r²SCAN gives Nb2Fe3Ni (P63/mmc, no. 194) a field gradient Vzz (Ni) of 0.86 ×10²¹ V/m², a field gradient's asymmetry (Ni) of 0.00, a quadrupole coupling size (Ni) of 3.38 MHz and a highest NQR line (Ni) of 1.69 MHz.
r2SCAN+rVV10 gives KNaMoS4 (P21/m, no. 11) a field gradient Vzz (K) of -0.70 ×10²¹ V/m², a field gradient's asymmetry (K) of 0.10, a quadrupole coupling size (K) of 1.02 MHz, a highest NQR line (K) of 0.513 MHz, a field gradient Vzz (Na) of 0.48 ×10²¹ V/m² and a field gradient's asymmetry (Na) of 0.42.
r²SCAN gives La2Ni4IrSb3 (P-4m2, no. 115) a field gradient Vzz (La) of 1.71 ×10²¹ V/m², a field gradient's asymmetry (La) of 0.51, a quadrupole coupling size (La) of 8.49 MHz and a highest NQR line (La) of 1.77 MHz.
r2SCAN+U gives K2WF7 (C2/c, no. 15) a field gradient Vzz (K) of 1.99 ×10²¹ V/m², a field gradient's asymmetry (K) of 0.17, a quadrupole coupling size (K) of 2.90 MHz, a highest NQR line (K) of 1.46 MHz, a field gradient Vzz (W) of 28.0 ×10²¹ V/m² and a field gradient's asymmetry (W) of 0.12.
r2SCAN+rVV10 predicts that Y3BiTe2 (Immm, no. 71) has a field gradient Vzz (Bi) of -2.51 ×10²¹ V/m², a field gradient's asymmetry (Bi) of 0.75, a quadrupole coupling size (Bi) of 25.6 MHz, a highest NQR line (Bi) of 4.07 MHz, a field gradient Vzz (Te) of 0.99 ×10²¹ V/m² and a field gradient's asymmetry (Te) of 0.65.
r²SCAN predicts that ZrNiGe (Pnma, no. 62) has a field gradient Vzz (Zr) of -3.85 ×10²¹ V/m², a field gradient's asymmetry (Zr) of 0.13, a quadrupole coupling size (Zr) of 16.4 MHz, a highest NQR line (Zr) of 4.90 MHz, a field gradient Vzz (Ni) of 1.96 ×10²¹ V/m² and a field gradient's asymmetry (Ni) of 0.95.
r²SCAN predicts that BaIr4As12 (Im-3) has a field gradient Vzz (Ba) of 0.00 ×10²¹ V/m², a field gradient Vzz (As) of -10.9 ×10²¹ V/m², a field gradient's asymmetry (As) of 0.43, a quadrupole coupling size (As) of 82.1 MHz and a highest NQR line (As) of 42.3 MHz.
r²SCAN predicts that CaCo2B2N (I4/mmm) has a field gradient Vzz (Ca) of -0.04 ×10²¹ V/m², a field gradient Vzz (Co) of 1.98 ×10²¹ V/m², a field gradient's asymmetry (Co) of 0.00, a quadrupole coupling size (Co) of 20.1 MHz, a highest NQR line (Co) of 4.31 MHz and a field gradient Vzz (B) of -0.93 ×10²¹ V/m².
r2SCAN+rVV10 gives TlAg2AlSe4 (I-4, no. 82) a field gradient Vzz (Tl) of -2.64 ×10²¹ V/m², a field gradient's asymmetry (Tl) of 0.00, a field gradient Vzz (Al) of 0.24 ×10²¹ V/m², a field gradient's asymmetry (Al) of 0.00, a quadrupole coupling size (Al) of 0.862 MHz and a highest NQR line (Al) of 0.259 MHz.
r2SCAN+rVV10 predicts that Fr2LiAlAs2 (Ibam) has a field gradient Vzz (Al) of -0.20 ×10²¹ V/m², a field gradient's asymmetry (Al) of 0.85, a quadrupole coupling size (Al) of 0.718 MHz, a highest NQR line (Al) of 0.194 MHz, a field gradient Vzz (As) of -5.86 ×10²¹ V/m² and a field gradient's asymmetry (As) of 0.19.
r²SCAN gives Ca2YAg2 (P4/mbm, no. 127) a field gradient Vzz (Ca) of -1.41 ×10²¹ V/m², a field gradient's asymmetry (Ca) of 0.73, a quadrupole coupling size (Ca) of 1.39 MHz, a highest NQR line (Ca) of 0.281 MHz, a field gradient Vzz (Y) of 2.27 ×10²¹ V/m² and a field gradient's asymmetry (Y) of 0.00.
r²SCAN gives Pd4Cu2Zn3 (P-3m1) a field gradient Vzz (Cu) of 1.58 ×10²¹ V/m², a field gradient's asymmetry (Cu) of 0.00, a quadrupole coupling size (Cu) of 8.40 MHz and a highest NQR line (Cu) of 4.20 MHz.